Calculated properties

DFT (r2SCAN) run on Au₄Mn₂Pt (C2/m) finished: cell volume = 230.3 Å³, number of formula units Z = 2, volume per atom = 16.45 Å³
DFT (r2SCAN) run on Au₃Cd₂K (Cmcm) finished: volume of the conventional unit cell (24 atoms) = 601.0 Å³, volume per atom = 25.04 Å³
PBE+D3(BJ) run on GaSbSe2Te (R3m) finished: conventional cell volume (hexagonal axes) = 380.7 Å³, number of formula units Z = 3
revPBE run on GaInLa₂O₆ (R-3) finished: unit cell volume (hexagonal axes) = 412.2 Å³, number of atoms in the cell = 30
r2SCAN+D3(BJ) run on Hf₂S₆Sn (P-1) finished: volume of the unit cell = 203.5 Å³, number of atoms in the cell = 9
MACE-MPA-0 (machine-learned potential) run on Cu₃In₄ (R-3m) finished: unit cell volume (hexagonal axes) = 410.9 Å³, number of formula units Z = 3
SevenNet-l3i5 (machine-learned potential) run on C₂SiZr (P6₃mc) finished: unit cell volume = 110.8 Å³, number of atoms in the cell = 8
DFT (r2SCAN) run on IrAgSn4 (P4/mmm) finished: volume of the conventional unit cell (6 atoms) = 140.1 Å³
PET-OMAD-S (machine-learned potential) run on Ga₂PSb (R3m) finished: unit cell volume (hexagonal axes, 12 atoms) = 289.2 Å³
DFT (r2SCAN) run on Al₂As₇La₆ (R-3) finished: unit cell volume (hexagonal axes, Z = 3) = 1249 Å³, volume per atom = 27.76 Å³
DFT (r2SCAN) run on LaMnN₂ (P1) finished: conventional cell volume (12 atoms) = 178.6 Å³, volume per atom = 14.88 Å³
rev-vdW-DF2 run on NiSe (P63mc) finished: unit-cell volume = 74.23 Å³, number of formula units Z = 2
r2SCAN+U+rVV10 run on F₆FeHg₃O₂ (R-3m) finished: unit cell volume (hexagonal axes) = 490.0 Å³, number of formula units Z = 3
PBE+U run on BaDyMn₂O₆ (Cmmm) finished: conventional cell volume = 478.4 Å³, number of formula units Z = 4, volume per atom = 11.96 Å³
r2SCAN+rVV10 run on Br₄FrTl₃ (Cmmm) finished: cell volume = 628.3 Å³, number of formula units Z = 2
DFT (PBEsol) run on Al₄IrPt₂ (C2/m) finished: unit-cell volume (14 atoms) = 215.8 Å³, volume per atom = 15.41 Å³
DFT (LDA) run on BaLu₂O₄ (Fd-3m) finished: unit cell volume (Z = 8) = 893.8 Å³, volume per atom = 15.96 Å³
DFT (LDA) run on C₂GaHf₄In (P-6m2) finished: unit cell volume (8 atoms) = 129.5 Å³
DFT (PBEsol) run on IrPd2NiGe2 (P-4m2) finished: cell volume V (Z = 1) = 85.61 Å³
DFT (PBEsol) run on Cd₂HgSSe₂TeZn (Pm) finished: cell volume V (8 atoms) = 217.1 Å³, volume per atom = 27.13 Å³
DFT (r2SCAN) run on C₂Mg₁₉N₈S₂Te (P6₃/mmc) finished: conventional cell volume = 921.0 Å³, number of formula units Z = 2
DFT (PBE) run on iron monoantimonide (FeSb) (P6₃/mmc) finished: unit-cell volume (4 atoms) = 70.88 Å³
DFT (r2SCAN) run on Al₈Au₄CaSi (I4/mmm) finished: unit-cell volume = 1035 Å³, number of atoms in the cell = 56
CHGNet 0.3.0 (machine-learned potential) run on BaO₈SnV₂ (P-3m1) finished: volume of the unit cell = 207.7 Å³, number of formula units Z = 1